DFT results

| compound | symmetry | system | functional | result |
|---|---|---|---|---|
| SrZnP2 | Pnma, #62 | - | r2SCAN | K0 60 GPa |
| C16H11AgF2N3O2P | P-1, #2 | - | r2SCAN+rVV10 | theoretical minimum direct band gap 1.56 eV |
| TaCo2Al | Fm-3m | +1% biaxial strain in the (001) plane | r2SCAN | theoretical energy gap 0.00 eV |
| Nb4ZnSi | P4/mcc | (310) surface | r2SCAN | surface energy γ 2.50 J/m^2 |
| AgMn4S8 | F-43m, #216 | - | r2SCAN | m(Ag) -0.07 μ_B; m(Mn) 3.32 μ_B |
| PbHgSe | Cmme, #67 | - | r2SCAN+rVV10 | enthalpy of formation -0.39 eV per atom |
| Sc3Mn2Co7 | R-3m, #166 | - | r2SCAN | plasma frequency ωp 3.35 eV; root-mean-square Fermi velocity 2.69 ×10⁵ m/s; electrical resistivity times electron MFP 14.5 ×10⁻¹⁶ Ω m²; ωp,min 2.77 eV; largest principal plasma frequency 3.60 eV; ρ × λ (best axis) 12.6 ×10⁻¹⁶ Ω m² |
| GeHf3C3Sn | Pmm2, #25 | - | HSE06 | theoretical energy gap 0.00 eV |